DFT results

spinel Li2NiGe3O8 was studied in r2SCAN+U, where its ρ_calc equals 5.06 g cm⁻³ and its energy relative to competing phases equals -26 meV atom⁻¹. Sb2SiS6 in P-4 was studied in r2SCAN+rVV10, where its ρ_calc equals 3.35 g cm⁻³, its energy relative to competing phases equals 32 meV atom⁻¹ and its cohesive energy Ec equals 3.60 eV/atom. Within r2SCAN, Tc2Co3Al in Cmmm is found to have a ρ_calc of 8.77 g cm⁻³, an energy relative to competing phases of 130 meV atom⁻¹, a cohesive energy Ec of 5.13 eV/atom and a density of states at the Fermi energy of 0.40 per eV per atom. Within r2SCAN+rVV10, arsenic in P-3m1 is found to have a ρ_calc of 4.94 g cm⁻³, an energy relative to competing phases of 8 meV atom⁻¹, a cohesive energy Ec of 3.05 eV/atom and a density of states at the Fermi energy of 0.11 per eV per atom. As measured, As (R-3m) has a cohesive energy of 302.5 kJ/mol, or 3.135 eV per atom (enthalpy of atomisation). As measured, As (α, rhombohedral, R-3m) has a density of 5.778 g/cm³. Within r2SCAN, CaGa2WTe6 in P1 is found to have a ρ_calc of 5.68 g cm⁻³, an energy relative to competing phases of 65 meV atom⁻¹, a cohesive energy Ec of 3.50 eV/atom and a density of states at the Fermi energy of 0.04 per eV per atom. Within r2SCAN+U, Lu2Ni2O7 in C2/m is found to have a ρ_calc of 6.38 g cm⁻³ and an energy relative to competing phases of 333 meV atom⁻¹. Zn3Ta2O8 in C2/c was studied in r2SCAN, where its ρ_calc equals 7.14 g cm⁻³, its energy relative to competing phases equals 0 meV atom⁻¹ and its cohesive energy Ec equals 5.72 eV/atom. Within PBEsol, ordered Nb4Mo0.5W0.5 in P-1 is found to have a ρ_calc of 9.969 g cm⁻³, an average distance from each atom to its closest neighbor of 2.774 angstrom, an a-axis lattice constant of 5.385 angstrom, a lattice constant b of 5.390 angstrom, a length of lattice vector c of 6.450 angstrom and an average distance d_avg from Mo to the 8 nearest atoms of 2.774 angstrom.